Formula, Space group, Case, Functional, Result
hexagonal LuMn6GaGe5, P-6m2, "double counting: fixed, kelvin: 600", PBEsol+DMFT at 600 K with a fixed double counting, "spectral weight on magnetic ions normalised to the total at the poorer edge of the DMFT energy gap, assigned 0 if there is no gap or a broad band sets it 0.0 %"
orthorhombic manganese bicarbonate (Mn(HCO3)2), Pbca, -, PBEsol+DMFT at 600 K, "spectral weight on magnetic ions normalised to the total at the poorer edge of the DMFT energy gap, assigned 0 if there is no gap or a broad band sets it 4 %; mean persistent Mn moment (DMFT) 4.9 μB"
2H-barium manganite, P63/mmc, "double counting: following, kelvin: 600", PBEsol+DMFT at 600 K, "spectral weight on magnetic ions normalised to the total at the poorer edge of the DMFT energy gap, assigned 0 if there is no gap or a broad band sets it 59 %"
triclinic CoSeO3·H2O, P-1, "double counting: following, kelvin: 600", PBEsol+DMFT at 600 K, "spectral weight on magnetic ions normalised to the total at the poorer edge of the DMFT energy gap, assigned 0 if there is no gap or a broad band sets it 34 %; mean persistent Co moment (DMFT) 2.9 μB"